Computed values

| Crystal | Symmetry | System | Functional | Remark | Median mean free path of heat carriers [nm] | Median vg (heat carriers) [km s⁻¹] | Median lifetime of heat-carrying phonons [ps] |
|---|---|---|---|---|---|---|---|
| Fe2VP3O12 | No. 15 | for T = 300 K | r2SCAN+U | - | 4.6 | 2.8 | 1.8 |
| Mn3Ni2 | P4/mmm | at 300 K | DFT-r2SCAN | - | 16 | 2.6 | 6.5 |
| Mo2MnMgN4 | No. 13 | for T = 600 K | DFT-r2SCAN | - | 12 | 3.9 | 3.0 |
| W3Ca2O8 | No. 8 | for T = 600 K | r2SCAN+U | - | 30 | 3.0 | 8.7 |
| TbMoO4Cl | C2/m | at 300 K | DFT-r2SCAN | - | 16 | 2.6 | 5.0 |
| wurtzite-derived MoZn3N4 | - | for T = 600 K | DFT-r2SCAN | - | 89 | 3.0 | 23 |
| Rb2CoFeS4 | Fddd | at 300 K | r2SCAN+rVV10 | These force constants put the top of the spectrum at 394 cm⁻¹, where frozen waves give 440, so the fit is doubtful | 7.0 | 2.0 | 4.1 |
| SrPdWO6 | P312 | at 300 K | DFT-r2SCAN | - | 21 | 2.4 | 8.4 |
| Ni3Cu | Pm-3m | at 600 K | DFT-r2SCAN | - | 5.9 | 2.8 | 2.1 |
| SrLi2SiO4 | No. 152 | for T = 300 K | DFT-r2SCAN | - | 30 | 3.9 | 7.5 |
| AuCe2P2O | No. 2 | for T = 600 K | DFT-r2SCAN | - | 23 | 2.0 | 9.4 |
| ULa6O12 | No. 148 | for T = 600 K | DFT-r2SCAN | - | 20 | 2.7 | 7.2 |
| Sr6BiAlB6O18 | No. 148 | for T = 300 K | DFT-r2SCAN | - | 21 | 2.7 | 5.7 |
| EuSnSbO6 | P312 | at 600 K | DFT-r2SCAN | - | 17 | 2.7 | 5.8 |
| SiAsSe | No. 52 | for T = 300 K | r2SCAN+rVV10 | - | 68 | 2.1 | 29 |